Calculated properties

| compound | space group | method | remark | result |
|---|---|---|---|---|
| Cs2Rb2(N3)3Cl | Pn-3 | DFT (r2SCAN) | - | net moment 0.00 μB/formula unit |
| CrP2O8 | C2/c | DFT (r2SCAN) | - | total magnetic moment 2.00 μB/formula unit |
| barium iridate | Pm-3m | r²SCAN0 | - | total magnetization per formula unit 1.0 μB |
| Li3I2Br | Cmc2_1 | HSEsol | - | magnetic moment 0.00 μB per formula unit |
| A15 trivanadium silicide | - | r²SCAN0 | - | magnetic moment per formula unit 0.63 μB |
| YSc5In3 | P6_3/mcm | DFT (r2SCAN) | - | net magnetic moment 2.72 μB per formula unit |
| Ba2BiAlO6 | Fm-3m | DFT (r2SCAN) | - | net moment per formula unit 0.00 μB |
| SrLaCuOsO6 | P1 | DFT (r2SCAN) | - | net moment 0.00 μB/formula unit |
| Nb4FeP | P4/mcc | DFT (r2SCAN) | - | net magnetic moment 1.28 μB/formula unit |
| NBBF | Ccc2 | r²SCAN+rVV10 | - | magnetic moment 0.00 μB per formula unit |
| EuTiCr3As5 | P6_3mc | DFT (r2SCAN) | the magnetic order is undecided | net magnetic moment 9.42 μB/formula unit |
| orthorhombic-I zirconia | Pbca | DFT (r2SCAN) | - | magnetic moment 0.00 μB/formula unit |
| CoBO3 | P6_3/m | r²SCAN+U | - | net moment 0.00 μB/formula unit |
| LuTa3B6 | Amm2 | DFT-PBE | - | net moment 0.00 μB/formula unit |
| CaNiSi | Pnma | DFT-PBE | - | net magnetic moment 0.00 μB per formula unit |
| BiCrGeO5 | Fmm2 | r²SCAN+U+rVV10 | - | magnetic moment per formula unit 0.00 μB |
| GaAl2P3 | Cmc2_1 | r²SCANh | - | total magnetic moment per formula unit 0.00 μB |
| Ba2CuB6O12 | R-3 | DFT-PBE | another spin order may be lower | net magnetic moment 1.00 μB per formula unit |
| CaTiF5 | C2/c | DFT (LDA) | - | total spin moment per formula unit 1.00 μB |
| Tl2BaO2 | R-3m | r²SCANh | - | magnetic moment per formula unit 0.00 μB |
| Pt2Cu2Mn | R-3m | mBEEF | not the ground state | net moment per formula unit 4.10 μB |
| MgTa2Co2 | P4/mbm | DFT (r2SCAN) | - | net moment per formula unit 0.00 μB |
| Li2Mo3Te4 | R3 | r²SCAN+rVV10 | - | magnetic moment 0.00 μB per formula unit |
| NbSiSb | P4/nmm | DFT-PBEsol | - | net magnetic moment 0.00 μB/formula unit |
| oxygen-deficient perovskite Ca2Mn2O5 | Pbam | PBE+U | other calculations of this phase find no net moment | magnetic moment per formula unit 8.00 μB |
| alpha-hafnium nitride iodide | - | DFT (r2SCAN) | - | magnetic moment 0.00 μB per formula unit |
| K3GdF6 | P2_1/c | r²SCANh | - | net magnetic moment 7.0 μB per formula unit |
| AgMo3Te3 | P6_3/m | r²SCAN+rVV10 | - | total spin moment 0.00 μB per formula unit |
| KAu | R-3m | rev-vdW-DF2 | - | magnetic moment per formula unit 0.00 μB |
| LaYCu2Ge2 | P-3m1 | DFT (r2SCAN) | - | net magnetic moment 0.00 μB per formula unit |
| Ti3NbP5 | C2/c | r²SCAN+rVV10 | - | total magnetization per formula unit 0.00 μB |
| Ba3Zn3Bi4 | Pnma | DFT (r2SCAN) | - | net moment per formula unit 0.00 μB |